Computed values

Ba₂CuAu₃Ge₄ (space group P4̄m2) | r2SCAN | plasma energy: 4.51 eV | RMS Fermi velocity: 6.55 ×10⁵ m/s | figure of merit ρ0λ: 16.5 ×10⁻¹⁶ Ω m² | lowest Drude plasma frequency: 3.25 eV | highest plasma frequency ωp in any direction: 5.03 eV | resistivity × MFP along the best axis: 12.9 ×10⁻¹⁶ Ω m²
Y₃RuGa (space group Fmmm) | r2SCAN | plasma energy: 2.91 eV | RMS Fermi velocity: 3.97 ×10⁵ m/s | figure of merit ρ0λ: 24.2 ×10⁻¹⁶ Ω m² | lowest Drude plasma frequency: 2.72 eV | highest plasma frequency ωp in any direction: 3.00 eV | resistivity × MFP along the best axis: 22.7 ×10⁻¹⁶ Ω m²
ScMg₂Sn (space group P4/mmm) | r2SCAN | plasma energy: 4.60 eV | RMS Fermi velocity: 7.11 ×10⁵ m/s | figure of merit ρ0λ: 17.1 ×10⁻¹⁶ Ω m² | lowest Drude plasma frequency: 4.36 eV | highest plasma frequency ωp in any direction: 4.72 eV | resistivity × MFP along the best axis: 16.7 ×10⁻¹⁶ Ω m²
MgAg₂Al (space group P4/mmm) | r2SCAN | plasma energy: 7.26 eV | RMS Fermi velocity: 12.7 ×10⁵ m/s | figure of merit ρ0λ: 12.6 ×10⁻¹⁶ Ω m² | lowest Drude plasma frequency: 7.01 eV | highest plasma frequency ωp in any direction: 7.73 eV | resistivity × MFP along the best axis: 11.4 ×10⁻¹⁶ Ω m²
Sc₆Ga₂CO (space group P4/mmm) | r2SCAN | plasma energy: 2.73 eV | RMS Fermi velocity: 3.05 ×10⁵ m/s | figure of merit ρ0λ: 20.8 ×10⁻¹⁶ Ω m² | lowest Drude plasma frequency: 2.61 eV | highest plasma frequency ωp in any direction: 2.79 eV | resistivity × MFP along the best axis: 19.9 ×10⁻¹⁶ Ω m²
NiIr₂Zn₅ (space group I4/mmm) | r2SCAN | plasma energy: 4.38 eV | RMS Fermi velocity: 5.74 ×10⁵ m/s | figure of merit ρ0λ: 16.0 ×10⁻¹⁶ Ω m² | lowest Drude plasma frequency: 3.72 eV | highest plasma frequency ωp in any direction: 4.67 eV | resistivity × MFP along the best axis: 14.0 ×10⁻¹⁶ Ω m²
Zn5Ga (space group Cmmm) | r2SCAN | plasma energy: 11.17 eV | RMS Fermi velocity: 16.0 ×10⁵ m/s | figure of merit ρ0λ: 6.43 ×10⁻¹⁶ Ω m² | lowest Drude plasma frequency: 10.89 eV | highest plasma frequency ωp in any direction: 11.36 eV | resistivity × MFP along the best axis: 6.21 ×10⁻¹⁶ Ω m²
MgPtIn5 (space group P4/mmm) | r2SCAN | plasma energy: 6.69 eV | RMS Fermi velocity: 10.2 ×10⁵ m/s | figure of merit ρ0λ: 12.0 ×10⁻¹⁶ Ω m² | lowest Drude plasma frequency: 6.34 eV | highest plasma frequency ωp in any direction: 6.85 eV | resistivity × MFP along the best axis: 11.7 ×10⁻¹⁶ Ω m²
Y₃Cu₄Al₇ (space group C2/m) | r2SCAN | plasma energy: 3.45 eV | RMS Fermi velocity: 4.75 ×10⁵ m/s | figure of merit ρ0λ: 20.7 ×10⁻¹⁶ Ω m² | lowest Drude plasma frequency: 3.13 eV | highest plasma frequency ωp in any direction: 3.98 eV | resistivity × MFP along the best axis: 16.2 ×10⁻¹⁶ Ω m²
Sc₆Ru₇Al₁₆ (space group Fm3̄m) | r2SCAN | plasma energy: 2.53 eV | RMS Fermi velocity: 2.45 ×10⁵ m/s | figure of merit ρ0λ: 22.8 ×10⁻¹⁶ Ω m²
CuZn₅Ga (space group C2/c) | r2SCAN | plasma energy: 6.29 eV | RMS Fermi velocity: 10.4 ×10⁵ m/s | figure of merit ρ0λ: 13.7 ×10⁻¹⁶ Ω m² | lowest Drude plasma frequency: 5.21 eV | highest plasma frequency ωp in any direction: 7.16 eV | resistivity × MFP along the best axis: 11.0 ×10⁻¹⁶ Ω m²
VCr₂Mn (space group Immm) | r2SCAN | plasma energy: 3.02 eV | RMS Fermi velocity: 5.29 ×10⁵ m/s | figure of merit ρ0λ: 29.4 ×10⁻¹⁶ Ω m² | lowest Drude plasma frequency: 2.46 eV | highest plasma frequency ωp in any direction: 3.68 eV | resistivity × MFP along the best axis: 19.3 ×10⁻¹⁶ Ω m²
Nb₄GeC₂S (space group P6̄m2) | r2SCAN | plasma energy: 4.71 eV | RMS Fermi velocity: 5.25 ×10⁵ m/s | figure of merit ρ0λ: 12.6 ×10⁻¹⁶ Ω m² | lowest Drude plasma frequency: 4.65 eV | highest plasma frequency ωp in any direction: 4.73 eV | resistivity × MFP along the best axis: 12.1 ×10⁻¹⁶ Ω m²
FrAm2Cl8 (space group C2/m) | r²SCAN+rVV10 | plasma energy: 0.50 eV | RMS Fermi velocity: 0.66 ×10⁵ m/s | figure of merit ρ0λ: 142 ×10⁻¹⁶ Ω m² | lowest Drude plasma frequency: 0.42 eV | highest plasma frequency ωp in any direction: 0.54 eV | resistivity × MFP along the best axis: 121 ×10⁻¹⁶ Ω m²
YGa₅ (space group Cmmm) | r2SCAN | plasma energy: 6.43 eV | RMS Fermi velocity: 9.00 ×10⁵ m/s | figure of merit ρ0λ: 12.0 ×10⁻¹⁶ Ω m² | lowest Drude plasma frequency: 5.37 eV | highest plasma frequency ωp in any direction: 6.96 eV | resistivity × MFP along the best axis: 10.4 ×10⁻¹⁶ Ω m²
La2Pd5Zn4 (space group Fmmm) | r2SCAN | plasma energy: 3.18 eV | RMS Fermi velocity: 4.10 ×10⁵ m/s | figure of merit ρ0λ: 21.8 ×10⁻¹⁶ Ω m² | lowest Drude plasma frequency: 2.55 eV | highest plasma frequency ωp in any direction: 3.87 eV | resistivity × MFP along the best axis: 15.6 ×10⁻¹⁶ Ω m²
Ag₂Zn₃Ga (space group P1̄) | r2SCAN | plasma energy: 6.97 eV | RMS Fermi velocity: 11.8 ×10⁵ m/s | figure of merit ρ0λ: 12.5 ×10⁻¹⁶ Ω m² | lowest Drude plasma frequency: 6.63 eV | highest plasma frequency ωp in any direction: 7.19 eV | resistivity × MFP along the best axis: 12.1 ×10⁻¹⁶ Ω m²
Sc₃Pd₂Al₄ (space group C2/m) | r2SCAN | plasma energy: 2.82 eV | RMS Fermi velocity: 3.54 ×10⁵ m/s | figure of merit ρ0λ: 23.6 ×10⁻¹⁶ Ω m² | lowest Drude plasma frequency: 2.49 eV | highest plasma frequency ωp in any direction: 3.18 eV | resistivity × MFP along the best axis: 20.8 ×10⁻¹⁶ Ω m²
La₂NiAl₁₀ (space group I4/mmm) | r2SCAN | plasma energy: 3.28 eV | RMS Fermi velocity: 5.93 ×10⁵ m/s | figure of merit ρ0λ: 29.2 ×10⁻¹⁶ Ω m² | lowest Drude plasma frequency: 2.32 eV | highest plasma frequency ωp in any direction: 3.67 eV | resistivity × MFP along the best axis: 24.3 ×10⁻¹⁶ Ω m²
CsNaSb₂ (space group Pnma) | r²SCAN+rVV10 | plasma energy: 1.00 eV | RMS Fermi velocity: 3.08 ×10⁵ m/s | figure of merit ρ0λ: 169 ×10⁻¹⁶ Ω m² | lowest Drude plasma frequency: 0.63 eV | highest plasma frequency ωp in any direction: 1.45 eV | resistivity × MFP along the best axis: 90.0 ×10⁻¹⁶ Ω m²
GdYbCd₂ (space group Fm3̄m) | r2SCAN | plasma energy: 2.78 eV | RMS Fermi velocity: 3.19 ×10⁵ m/s | figure of merit ρ0λ: 22.7 ×10⁻¹⁶ Ω m²
ScAu₂Sn (space group Cmcm) | r2SCAN | plasma energy: 4.25 eV | RMS Fermi velocity: 7.32 ×10⁵ m/s | figure of merit ρ0λ: 20.7 ×10⁻¹⁶ Ω m² | lowest Drude plasma frequency: 3.18 eV | highest plasma frequency ωp in any direction: 5.64 eV | resistivity × MFP along the best axis: 12.2 ×10⁻¹⁶ Ω m²
Ba₂PtGa₃ (space group Pmm2) | r2SCAN | plasma energy: 2.65 eV | RMS Fermi velocity: 4.36 ×10⁵ m/s | figure of merit ρ0λ: 36.3 ×10⁻¹⁶ Ω m² | lowest Drude plasma frequency: 0.82 eV | highest plasma frequency ωp in any direction: 3.60 eV | resistivity × MFP along the best axis: 19.6 ×10⁻¹⁶ Ω m²
Y3Sc4Ir4 (space group Immm) | r2SCAN | plasma energy: 2.35 eV | RMS Fermi velocity: 2.89 ×10⁵ m/s | figure of merit ρ0λ: 28.6 ×10⁻¹⁶ Ω m² | lowest Drude plasma frequency: 1.85 eV | highest plasma frequency ωp in any direction: 2.74 eV | resistivity × MFP along the best axis: 20.6 ×10⁻¹⁶ Ω m²
LaZnAl (space group Pnma) | r2SCAN | plasma energy: 2.16 eV | RMS Fermi velocity: 3.78 ×10⁵ m/s | figure of merit ρ0λ: 43.4 ×10⁻¹⁶ Ω m² | lowest Drude plasma frequency: 2.06 eV | highest plasma frequency ωp in any direction: 2.26 eV | resistivity × MFP along the best axis: 41.4 ×10⁻¹⁶ Ω m²
TiCo₂Ga₅ (space group I4/mmm) | r2SCAN | plasma energy: 3.01 eV | RMS Fermi velocity: 3.16 ×10⁵ m/s | figure of merit ρ0λ: 19.2 ×10⁻¹⁶ Ω m² | lowest Drude plasma frequency: 2.41 eV | highest plasma frequency ωp in any direction: 3.27 eV | resistivity × MFP along the best axis: 16.4 ×10⁻¹⁶ Ω m²
Ba₅Mg₂In (space group Pbam) | r2SCAN | plasma energy: 1.26 eV | RMS Fermi velocity: 2.25 ×10⁵ m/s | figure of merit ρ0λ: 74.1 ×10⁻¹⁶ Ω m² | lowest Drude plasma frequency: 0.99 eV | highest plasma frequency ωp in any direction: 1.62 eV | resistivity × MFP along the best axis: 48.8 ×10⁻¹⁶ Ω m²
Sc₄CSb₂N (space group P3̄m1) | r2SCAN | plasma energy: 4.48 eV | RMS Fermi velocity: 4.97 ×10⁵ m/s | figure of merit ρ0λ: 14.5 ×10⁻¹⁶ Ω m² | lowest Drude plasma frequency: 1.77 eV | highest plasma frequency ωp in any direction: 5.34 eV | resistivity × MFP along the best axis: 10.6 ×10⁻¹⁶ Ω m²
LaNiRhSbP (space group P4/nmm) | r2SCAN | plasma energy: 4.10 eV | RMS Fermi velocity: 5.53 ×10⁵ m/s | figure of merit ρ0λ: 16.6 ×10⁻¹⁶ Ω m² | lowest Drude plasma frequency: 2.10 eV | highest plasma frequency ωp in any direction: 4.79 eV | resistivity × MFP along the best axis: 12.2 ×10⁻¹⁶ Ω m²
MgHf4Se8 (space group C2/m) | r2SCAN | plasma energy: 3.13 eV | RMS Fermi velocity: 5.22 ×10⁵ m/s | figure of merit ρ0λ: 27.0 ×10⁻¹⁶ Ω m² | lowest Drude plasma frequency: 0.80 eV | highest plasma frequency ωp in any direction: 3.83 eV | resistivity × MFP along the best axis: 17.9 ×10⁻¹⁶ Ω m²
CoNiZn₂ (space group I4/mmm) | r2SCAN | plasma energy: 3.87 eV | RMS Fermi velocity: 4.18 ×10⁵ m/s | figure of merit ρ0λ: 15.1 ×10⁻¹⁶ Ω m² | lowest Drude plasma frequency: 3.37 eV | highest plasma frequency ωp in any direction: 4.09 eV | resistivity × MFP along the best axis: 13.3 ×10⁻¹⁶ Ω m²
ZrCrSi (space group I4/mmm) | r2SCAN | plasma energy: 3.19 eV | RMS Fermi velocity: 3.83 ×10⁵ m/s | figure of merit ρ0λ: 19.4 ×10⁻¹⁶ Ω m² | lowest Drude plasma frequency: 2.40 eV | highest plasma frequency ωp in any direction: 3.52 eV | resistivity × MFP along the best axis: 15.8 ×10⁻¹⁶ Ω m²